| Formula | Functional | ΔH_f [eV per atom] | expt. |
|---|---|---|---|
| B19 Mg0.5Cd0.5 | DFT (PBE) | -0.1 | formation enthalpy -16 kJ/mol for MgCd (B19) |